At the r²SCAN level, BaPtAgIn in #160 (remark: metallic, and in good metals electrons carry most of the heat) shows a ratio of bulk to shear moduli (K/G) of 2.54, a longitudinal elastic wave velocity (v_l) of 3.10 km s⁻¹, a transverse speed of sound of 1.57 km s⁻¹, an average acoustic velocity of 1.76 km s⁻¹, a Debye temperature θ_D of 175 K and a minimum lattice thermal conductivity κ_min of 0.39 W/(m·K).

According to DFT-LDA, zinc incorporated on the copper sublattice (ZnCu) (site 2 of 2) in BaSrCu in #1 (1 in every 12 substituted) (remark: doubtful: it includes the strain energy of another functional's geometry) has a substitution energy of -0.1 eV.

At the HSE06+D3 level, MnWO3(SeO4) in #14 shows a largest atomic magnetic moment of 4.19 μ_B, a spontaneous magnetization of 0.00 T and a FM stabilisation energy against the most favourable competing order of -3 meV per magnetic atom.

According to r²SCAN, Pd2PtB in #44 has a partial DOS of Pd 4d states at E_F per eV and Pd atom of 0.26, a partial DOS of Pt 5d states at E_F per eV and Pt atom of 0.35 and a partial DOS of B 2p states at E_F per eV and B atom of 0.20.

At the r2SCAN+rVV10 level, Tl2HgPaBr6 in #1 shows a per-atom electron population of the occupied Tl(6s) states of 1.9, a band center ε_6s − E_VBM of occupied Tl states of -5.29 eV, a per-atom electron population of the occupied Tl(6p) states of 0.9, a per-atom electron population of the occupied Hg(5d) states of 10, a band center ε_5d − E_VBM of occupied Hg states of -5.94 eV and a per-atom electron population of the occupied Pa(6d) states of 2.2.

At the r2SCAN with HSE06 band edges level, chlorine incorporated on the oxygen sublattice (ClO) in triclinic Mg2B2O5 (2i site at (0.27, 0.72, 0.51), under the growth conditions most favorable for the defect) shows a formation energy (charge +1, Fermi level at VBM) of -1.11 eV, a formation energy (charge 0, Fermi level at VBM) of 3.96 eV and a formation energy (charge -1, Fermi level at VBM) of 8.27 eV.

At the r2SCAN+U level, AgZnCrF6 in #163 shows a convex hull distance ΔE_hull of 23 meV atom⁻¹ and a ρ of 4.57 g/cm³.

According to GAM, BaSr2S3 in #15 has a formation energy per atom of -1.8 eV atom⁻¹.